## EuPO3 [P-3m1]
r2SCAN+U, with Eu²⁺ and U = 5 eV results
r2SCAN+U energy of the lowest unoccupied 4f state: 11.8 eV
position of the highest occupied 4f level (r2SCAN+U): 1.1 eV

## Hf₂EuSrO₆ [Cmmm]
r2SCAN+U, with Eu²⁺ and U = 5 eV results
r2SCAN+U energy of the lowest unoccupied 4f state: 12.6 eV
position of the highest occupied 4f level (r2SCAN+U): 1.8 eV

## SnEu₃I₈ [R3̄m]
r2SCAN+U, with Eu²⁺ and U = 5 eV results
r2SCAN+U energy of the lowest unoccupied 4f state: 10.0 eV
position of the highest occupied 4f level (r2SCAN+U): -0.3 eV

## EuS₃ [P4̄2₁m]
r2SCAN+U, with Eu²⁺ and U = 5 eV results
r2SCAN+U energy of the lowest unoccupied 4f state: 9.6 eV
position of the highest occupied 4f level (r2SCAN+U): -0.7 eV

## Eu₂Cs₂OTe₂ [I4/mmm]
r2SCAN+U, with Eu²⁺ and U = 5 eV results
r2SCAN+U energy of the lowest unoccupied 4f state: 10.9 eV
position of the highest occupied 4f level (r2SCAN+U): 0.6 eV